First-principles data

HISS+SOC run on CdSiN2 (I-42d), (110) surface, 10.1 Å film finished: calculated E_g = 3.32 eV
r²SCAN+rVV10 run on P4/nmm ZrS(001) on P-4m2 AlGaAs2(001) [zincblende (100)] finished: closest atomic contact across the interface = 2.71 angstrom, interface dipole Δ = -1.49 eV
r²SCAN run on BaNi2S4 (P21/m) finished: convex hull distance ΔE_hull = 33 meV/atom, cohesive energy = 4.30 eV per atom, density = 4.46 g/cm^3
r²SCAN+rVV10 run on Ge₂SiAs₃ (C2/m) finished: E_exfol = 18.0 meV/Å^2, exfoliation energy = 61 meV/atom, ionization potential of the 2D sheet = 5.58 eV, χ (monolayer) = 3.73 eV
HSE06 run on ErU₂O₂S₃ (I4/mmm) (remark: 4f levels left out) finished: calculated E_g = 0.00 eV
r²SCAN+rVV10 run on Ag₃TeBr₂Cl₆ (C2/m) finished: d_NN(Te–Cl) = 2.55 angstrom, d_NN(Ag–Br) = 2.63 angstrom
r²SCAN run on Ce3Ga (Pm-3m) finished: total magnetic moment per atom = 0.99 μB per atom
r²SCAN run on Cr₂NiIr₈ (C2/m) finished: total magnetic moment per atom = 0.00 μB per atom